Computed values

Crystal  Space group  Case  Method  Result
BaGa4Sn  No. 156  -  WC  density of states within about 0.4 eV of the Fermi level 0.447 states/eV per atom
AlB2-type TiB2  P6/mmm  -  SCAN  density of states within about 0.2 eV of the Fermi level 0.126 states/eV per atom
Y3Te4  I-43d  no spin  r²SCAN  volume 29.2 Å³/atom
CsVN2  No. 64  -  r²SCAN  density 4.28 g/cm³; cohesive energy 4.67 eV/atom
wurtzite cadmium(II) sulfide  No. 186  pressurized to 4.5 GPa  GGA-PBEsol  lowest optical phonon at the zone centre (negative if imaginary) 27.02 cm⁻¹
TaMoAs2  No. 187  -  r²SCAN  phonon-limited resistivity at 300 K along the best direction in r2SCAN 17.34 μΩ cm; ratio of the highest to the lowest resistivity by direction in r2SCAN 1.53; phonon-limited resistivity at 77 K by Ziman's formula in r2SCAN 3.22 μΩ cm; rise of the phonon-limited resistivity with temperature at 300 K in r2SCAN 0.369 % per K; Drude lifetime of the electrons at 300 K in r2SCAN 12.2 fs; plasma energy in r2SCAN 4.21 eV
NbTaCo6  No. 187  -  PW91  density of states within about 0.2 eV of the Fermi level 0.902 states/eV per atom
TlAs  Fm-3m  -  r²SCAN  calculated band gap 0.00 eV